First-principles data

Q: What does MS-PBEl give for hexagonal ordered Ba₀.₅Sr₀.₅AuSi (P6̄m2) (2/2 superlattice) (remark: doubtful: it includes the strain energy of another functional's geometry)?
A: The formation energy from the elements is -0.6 eV per atom.

Task: estimate the PET-OMAD-S (machine-learned potential) result for hexagonal ScTiIr (P6̄2m).
Answer: formation energy from the elements -0.7 eV per atom